Computed values

InAs(100)/InP(100) interface, coincidence cell 2 by r2SCAN+rVV10 with dielectric-dependent hybrid r2SCAN band edges => valence band offset (InAs relative to InP) 0.43 eV
SnO(001)/cubic CdSe(100) interface by r2SCAN+rVV10 with HSE06 band edges => valence band offset (SnO relative to CdSe) 0.694 eV, conduction band offset (SnO relative to CdSe) -0.454 eV
La2O2Te(103)/Pr2O2Te(103) interface by r2SCAN+rVV10 with HSE06 band edges (remark: 4f levels left out) => valence band offset (La2O2Te relative to Pr2O2Te) 0.00521 eV, conduction band offset (La2O2Te relative to Pr2O2Te) 0.375 eV
hexagonal BN(0001)/SiC2N4(111) interface by r2SCAN+rVV10 with HSE06 band edges => valence band offset (BN relative to SiC2N4) -0.58 eV, conduction band offset (BN relative to SiC2N4) -0.63 eV
InGaO3(10-10)/CuInO2(01-12) interface by r2SCAN+rVV10 with HSE06 band edges => valence band offset (InGaO3 relative to CuInO2) -1.70 eV, conduction band offset (InGaO3 relative to CuInO2) -0.09 eV
Ge(100)/PbSe(100) interface by r2SCAN+rVV10 with HSE06 band edges => valence band offset (Ge relative to PbSe) 0.171 eV, conduction band offset (Ge relative to PbSe) 0.531 eV
CaF2(110)/SrBi2Ta2O9(100) interface by r2SCAN+rVV10 with HSE06 band edges => valence band offset (CaF2 relative to SrBi2Ta2O9) -2.53 eV, conduction band offset (CaF2 relative to SrBi2Ta2O9) 3.23 eV
Fd-3m La2Hf2O7(110) on I-42d CuGaSe2(110) by r2SCAN+rVV10 with HSE06 band edges => valence band offset (La2Hf2O7 relative to CuGaSe2) -2.62 eV, conduction band offset (La2Hf2O7 relative to CuGaSe2) 1.92 eV
Pnma P2O5(100) on Fm-3m KCl(110) by r2SCAN+rVV10 with HSE06 band edges => valence band offset (P2O5 relative to KCl) -3.56 eV, conduction band offset (P2O5 relative to KCl) -2.54 eV
ScPO4(100)/Si(111) interface by r2SCAN+rVV10 with HSE06 band edges => valence band offset (ScPO4 relative to Si) -4.89 eV, conduction band offset (ScPO4 relative to Si) 0.70 eV
BeAl2O4(100)/La2Si2O7(001) interface by r2SCAN+rVV10 with HSE06 band edges => valence band offset (BeAl2O4 relative to La2Si2O7) 0.686 eV, conduction band offset (BeAl2O4 relative to La2Si2O7) 2.14 eV
c-BN(100)/BaSe3(001) interface by r2SCAN+rVV10 with HSE06 band edges => valence band offset (BN relative to BaSe3) -0.724 eV, conduction band offset (BN relative to BaSe3) 3.21 eV